Computed values

compound & space group & case & theory & remark & result \\
\hline
Cr deposited on amorphous ZrO$_{2}$ & - & - & r2SCAN with HSE06 band edges & a learned potential made the glass; doubtful & p-type Schottky barrier height 3.828 eV \\
rhombohedral Te$_{7}$O$_{6}$F$_{30}$ & R$\bar{3}$, no. 148 & point defect Sn$_{\mathrm{Te}}$ & the study of a defect (r2SCAN+rVV10, along one configuration coordinate) & - & Huang–Rhys parameter S of the defect center 23.8 \\
monoclinic ZnYGaSe$_{2}$Te$_{2}$ & C2, no. 5 & - & PBEsol & - & average of the 4 shortest interatomic distances from the Y site 2.929 Å \\
rhombohedral SbAsTeSe$_{2}$ & R3m, no. 160 & - & r2SCAN+rVV10 & - & average QTAIM atomic volume of Sb 22.0 Å³; average QTAIM atomic volume of As 19.9 Å³; average QTAIM atomic volume of Te 34.7 Å³; average QTAIM atomic volume of Se 28.8 Å³ \\